HISS run on Ti6CSb in R-3, #148 finished: cell volume (hexagonal axes) = 380.3 Å³, number of formula units Z = 3
SevenNet-0 (machine-learned potential) run on BaScAgS2Te in Cmcm finished: volume of the conventional unit cell (24 atoms) = 631.7 Å³
r²SCAN run on Tm2Ti2O7 in Fd-3m finished: volume of the unit cell (88 atoms) = 997.9 Å³
rigid-ion Morse (force field) run on lithium oxide in P42/mnm, #136 finished: unit cell volume = 59.81 Å³, number of formula units Z = 2, volume per atom = 9.968 Å³
PET-OMat-S (machine-learned potential) run on Mn2SeTe in P-6m2, #187 finished: cell volume = 84.84 Å³, number of atoms in the cell = 4
r²SCAN run on double perovskite NbLuBa2O6 finished: unit cell volume (40 atoms) = 589.6 Å³
r²SCAN run on Sn3Mg5Ba2 in Ibam, #72 finished: volume of the conventional unit cell = 1190 Å³, number of formula units Z = 4, volume per atom = 29.75 Å³
GGA-PBE run on AlZnSc6O2 in Fm-3m, #225 finished: cell volume V (40 atoms) = 671.2 Å³
HSE run on Pt3MnO6 in Cmmm, #65 (remark: not the ground state) finished: volume of the conventional unit cell (20 atoms) = 225.5 Å³
GGA-PBEsol run on InLuO3 in R-3, #148 finished: unit cell volume (hexagonal axes, Z = 6) = 393.0 Å³
r²SCAN run on SrCa3S4 in Cmmm finished: volume of the conventional unit cell (16 atoms) = 387.6 Å³
MS0 run on HfCo2Si2 in I4/mmm finished: cell volume (10 atoms) = 129.2 Å³
HSEsol run on iridium disulfide in Pnma, #62 finished: unit-cell volume (Z = 8) = 387.8 Å³
r²SCAN+D3(BJ) run on Ti2W2S7Se in P3m1, #156 finished: unit cell volume (12 atoms) = 225.8 Å³
SevenNet-l3i5 (machine-learned potential) run on FeBaSO6 in P312, #149 finished: unit-cell volume = 123.1 Å³, number of atoms in the cell = 9
r²SCAN run on BaCa2Ti2O7 in I4/mmm finished: unit cell volume (Z = 2) = 303.1 Å³, volume per atom = 12.63 Å³
HSE run on Sc4Au3AgO8 in P63/mmc, #194 finished: unit cell volume (32 atoms) = 442.6 Å³
r²SCAN run on MgB2C2 in Cmce, #64 finished: conventional cell volume = 760.8 Å³, number of formula units Z = 16
HSE run on Na2Sn3O7 in Pnma finished: volume of the conventional unit cell = 612.5 Å³, number of atoms in the cell = 48
r²SCAN run on thallium perrhenate in P21, #4 finished: volume of the unit cell (48 atoms) = 914.9 Å³
r²SCAN+U run on Bi4Fe2O9 in Pc finished: unit cell volume = 452.7 Å³, number of atoms in the cell = 30
r²SCAN+rVV10 run on NpLa2Na3Se6 in C2/m, #12 finished: volume of the unit cell (Z = 2) = 661.4 Å³
r²SCAN+U run on CoMgY2O6 in R-3, #148 finished: volume of the unit cell (hexagonal axes, 30 atoms) = 319.5 Å³
r²SCAN run on Cu4PdMg5 in P4/mmm, #123 finished: unit cell volume = 153.2 Å³, number of atoms in the cell = 10, volume per atom = 15.32 Å³